## forsterite (Mg2SiO4) [Pnma], (100) surface, ending in Mg over 2 O, from the bulk band edges
r2SCAN results
CBM depth below vacuum: 0.22 eV